First-principles data

Pd2PtGa (P4/mbm) was studied in r2SCAN, where its resistivity times mean free path along worst axis equals 11.8 ×10⁻¹⁶ Ω m².

Within r2SCAN, Zr6MnGa2 (P-62m, No. 189) is found to have a resistivity times mean free path along worst axis of 38.6 ×10⁻¹⁶ Ω m².

Within r2SCAN, LaMg4Pd (Pmma) is found to have a resistivity times mean free path along worst axis of 23.8 ×10⁻¹⁶ Ω m².

CrSb2S6 (C2/m, No. 12) was studied in r2SCAN+rVV10, where its resistivity times mean free path along worst axis equals 948 ×10⁻¹⁶ Ω m².

Within r2SCAN, Y2RhIrZn (Imm2, No. 44) is found to have a resistivity times mean free path along worst axis of 21.8 ×10⁻¹⁶ Ω m².

Ca2Ni3PtP4 (P-4m2, No. 115) was studied in r2SCAN, where its resistivity times mean free path along worst axis equals 25.0 ×10⁻¹⁶ Ω m².

Within r2SCAN, Hf4AuC2N (R-3m, No. 166) is found to have a resistivity times mean free path along worst axis of 33.4 ×10⁻¹⁶ Ω m².

Mg2Rh3Sb2 (R3m) was studied in r2SCAN, where its resistivity times mean free path along worst axis equals 52.5 ×10⁻¹⁶ Ω m².

Fe2NiPt8 (C2/m, No. 12) was studied in r2SCAN, where its resistivity times mean free path along worst axis equals 18.9 ×10⁻¹⁶ Ω m² and its spin polarisation of current equals 31 %.

RaMgGe (P4/nmm, No. 129) was studied in r2SCAN, where its resistivity times mean free path along worst axis equals 306 ×10⁻¹⁶ Ω m².

Sr3YMn2O8 (Amm2, No. 38) was studied in r2SCAN+U, where its resistivity times mean free path along worst axis equals 971 ×10⁻¹⁶ Ω m² and its spin polarisation of current equals 100 %.

VRu3Si (Cmcm, No. 63) was studied in r2SCAN, where its resistivity times mean free path along worst axis equals 55.3 ×10⁻¹⁶ Ω m².

Within r2SCAN, SrAgSn3 (I4mm, No. 107) is found to have a resistivity times mean free path along worst axis of 74.9 ×10⁻¹⁶ Ω m².

Li6CdIn (Amm2, No. 38) was studied in r2SCAN, where its resistivity times mean free path along worst axis equals 23.6 ×10⁻¹⁶ Ω m².

Zr4PSe5 (C2/m, No. 12) was studied in r2SCAN, where its resistivity times mean free path along worst axis equals 99.3 ×10⁻¹⁶ Ω m².

Within r2SCAN, Lu2FeGa8 (P4/mmm, No. 123) is found to have a resistivity times mean free path along worst axis of 20.9 ×10⁻¹⁶ Ω m².

ScMoMn (Imma, No. 74) was studied in r2SCAN, where its resistivity times mean free path along worst axis equals 30.2 ×10⁻¹⁶ Ω m².

Within r2SCAN, Ta3Mo (P4/nmm) is found to have a resistivity times mean free path along worst axis of 11.1 ×10⁻¹⁶ Ω m².

Within r2SCAN, ZrPtGa (P-62c, No. 190) is found to have a resistivity times mean free path along worst axis of 83.8 ×10⁻¹⁶ Ω m².

Within r2SCAN+rVV10, Y6BiAs2Se3 (C2/m) is found to have a resistivity times mean free path along worst axis of 34.8 ×10⁻¹⁶ Ω m².

Within r2SCAN, Y2Ni2Se (R-3m, No. 166) is found to have a resistivity times mean free path along worst axis of 40.1 ×10⁻¹⁶ Ω m².

NiRh2Ir2 (Immm, No. 71) was studied in r2SCAN, where its resistivity times mean free path along worst axis equals 8.05 ×10⁻¹⁶ Ω m² and its spin polarisation of current equals -5 %.

Mn5Pd6Zn (Immm, No. 71) was studied in r2SCAN, where its resistivity times mean free path along worst axis equals 53.7 ×10⁻¹⁶ Ω m².

Within r2SCAN, Sc7Sn3N2 (I4/mmm, No. 139) is found to have a resistivity times mean free path along worst axis of 70.5 ×10⁻¹⁶ Ω m².